tetragonal Ba1 Mn2 O5 Tb1 (P4/nmm, #129) was studied in r2SCAN+U, where its Fermi-level density of states equals 0.069 per eV per atom.